{"formula": "KAuTe", "sg": "P6₃/mmc", "xc": "r2SCAN+rVV10", "conventional cell volume (Z = 2) [Å³]": 182.2}
{"formula": "Tl₂Al₂SSe₃", "sg": "P3m1", "xc": "PET-OMAD-S+D3(BJ) (machine-learned potential)", "unit cell volume (8 atoms) [Å³]": 197.3}
{"formula": "SrMg₂SnH₈", "sg": "P3̄m1", "xc": "PBE", "unit cell volume (12 atoms) [Å³]": 198.6, "volume per atom [Å³]": 16.55}
{"formula": "Mo₂Ti₂Si₃Ge", "sg": "Pm", "xc": "PBE", "unit cell volume [Å³]": 122.9, "number of formula units Z": 1, "volume per atom [Å³]": 15.36}
{"formula": "InAl₅P₆", "sg": "P3m1", "xc": "PBEsol", "unit cell volume [Å³]": 254.8, "number of formula units Z": 1}
{"formula": "PbCN₂", "sg": "Pnma", "xc": "r2SCAN+rVV10", "conventional cell volume (Z = 4) [Å³]": 248.3}
{"formula": "TiPd", "sg": "P4/nmm", "xc": "HSE06", "conventional cell volume (Z = 2) [Å³]": 62.63}
{"formula": "MgHf₂Ni₄Al", "sg": "P3̄m1", "xc": "r2SCAN+rVV10", "volume of the unit cell [Å³]": 115.7, "number of formula units Z": 1}
{"formula": "CsCl-type IrAl", "xc": "OFR2", "volume of the conventional unit cell (2 atoms) [Å³]": 26.71, "volume per atom [Å³]": 13.36}
{"formula": "Hf₄AsN₂S", "sg": "P6̄m2", "xc": "PET-OMat-S (machine-learned potential)", "volume of the unit cell [Å³]": 119.5, "number of atoms in the cell": 8}
{"formula": "Rb₇K₅O₆", "sg": "Amm2", "xc": "r2SCAN+rVV10", "unit cell volume (36 atoms) [Å³]": 958.7, "volume per atom [Å³]": 26.63}
{"formula": "K₂Ca₂AsBi", "sg": "P4mm", "xc": "LDA", "unit-cell volume [Å³]": 206.8, "number of atoms in the cell": 6, "volume per atom [Å³]": 34.47}